Calculations on NaYGe2O6 in C2/c, #15 with DFT (r2SCAN) yield a mean Bader effective charge QB of Na of 0.90 e, a mean Bader effective charge QB of Y of 2.28 e, a mean Bader effective charge QB of Ge of 2.49 e and a mean Bader effective charge QB of O of -1.36 e.
With DFT (r2SCAN), we obtain for CrPd15Sn4 in P4/mmm a mean Bader effective charge QB of Cr of 1.03 e, a mean Bader effective charge QB of Pd of -0.30 e and a mean Bader effective charge QB of Sn of 0.87 e.
Calculations on Cu2MnF8 in Fmm2, #42 with r²SCAN+U yield a mean Bader effective charge QB of Cu of 1.51 e, a mean Bader effective charge QB of Mn of 2.28 e and a mean Bader effective charge QB of F of -0.66 e.
With DFT (r2SCAN), we obtain for PtAgAu in C2/m a mean Bader effective charge QB of Pt of -0.17 e, a mean Bader effective charge QB of Ag of 0.26 e and a mean Bader effective charge QB of Au of -0.09 e.
With DFT (r2SCAN), we obtain for La4CoAu3 in P4/mmm a mean Bader effective charge QB of La of 1.39 e, a mean Bader effective charge QB of Co of -1.17 e and a mean Bader effective charge QB of Au of -1.46 e.
With r²SCAN+rVV10, we obtain for C15H18NOP in P21 a mean Bader effective charge QB of C of 0.06 e, a mean Bader effective charge QB of H of 0.00 e, a mean Bader effective charge QB of P of 1.57 e, a mean Bader effective charge QB of O of -1.16 e and a mean Bader effective charge QB of N of -1.28 e.
With r²SCAN+rVV10, we obtain for GeSiS3 in P21/c, #14 a mean Bader effective charge QB of Ge of 0.93 e, a mean Bader effective charge QB of Si of 2.68 e and a mean Bader effective charge QB of S of -1.20 e.
Calculations on BaTi8O16 in I-4, #82 with r²SCAN+U yield a mean Bader effective charge QB of Ba of 1.73 e, a mean Bader effective charge QB of Ti of 2.31 e and a mean Bader effective charge QB of O of -1.26 e.
Calculations on Cs2CaCdBi2 in P-4m2, #115 with r²SCAN+rVV10 yield a mean Bader effective charge QB of Cs of 0.67 e, a mean Bader effective charge QB of Ca of 1.36 e, a mean Bader effective charge QB of Cd of 0.05 e and a mean Bader effective charge QB of Bi of -1.38 e.
Calculations on Ba4Pt3Ga in Pmm2, #25 with DFT (r2SCAN) yield a mean Bader effective charge QB of Ba of 1.19 e, a mean Bader effective charge QB of Pt of -1.41 e and a mean Bader effective charge QB of Ga of -0.52 e.
Calculations on SrGe7N10 in Pc with DFT (r2SCAN) yield a mean Bader effective charge QB of Sr of 1.65 e, a mean Bader effective charge QB of Ge of 2.15 e and a mean Bader effective charge QB of N of -1.67 e.
Calculations on Sc2Mg3Ag2Au in P-4m2, #115 with DFT (r2SCAN) yield a mean Bader effective charge QB of Sc of 1.46 e, a mean Bader effective charge QB of Mg of 1.22 e, a mean Bader effective charge QB of Ag of -2.29 e and a mean Bader effective charge QB of Au of -2.02 e.